DFT results

Compound	Symmetry	Theory	Net moment [μB/formula unit]
CuNaO	C2/m	r2SCAN	0.00